First-principles data

| Formula | Space group | Method | Direction-averaged ω_p [eV] | in-plane Drude plasma frequency [eV] | Unscreened plasma frequency along c [eV] | ρ_0λ averaged over transport directions [10⁻¹⁶ Ω m²] | ρ_0λ within the basal plane [10⁻¹⁶ Ω m²] | ρ × λ parallel to the c axis [10⁻¹⁶ Ω m²] |
|---|---|---|---|---|---|---|---|---|
| BaCdGaGe2 | I-4m2 | PBEsol | 4.171 | 4.260 | 3.987 | 16.77 | 19.46 | 13.15 |